Computed values

Crystal & Space group & Case & Theory & Result \\
\hline
chalcopyrite CuGaS$_{2}$ & - & point defect $\mathrm{Ga_{S}}$ & HSE06 & transition level ε(0/+) measured from the VBM 0.89 eV; transition level ε(0/+) measured down from the CBM 1.26 eV; transition level ε(-/0) measured from the VBM 1.56 eV; transition level ε(-/0) measured down from the CBM 0.59 eV \\
Bi$_{6}$VO$_{12}$ & R-3 & - & r²SCAN & volume 15 Å3/atom \\
CuInSeS & I212121 & - & HSE06 & κ$_{ph}$ at 300 K along the most thermally conductive direction, from the BTE at the HSE06 level 5.86 W m⁻¹ K⁻¹; κ$_{L}$ enhancement of the isotopically pure crystal over natural abundance at 300 K in HSE06 0.44 % \\
C$_{16}$H$_{12}$Cl$_{4}$CuN$_{2}$O$_{5}$ & P-1 & - & r2SCAN+rVV10 & magnetic moment on the copper atom 0.68 μB \\